DFT results

IrBe$_{4}$Al [F$\bar{4}$3m] by DFT-r2SCAN => total spin moment per formula unit 0.00 μB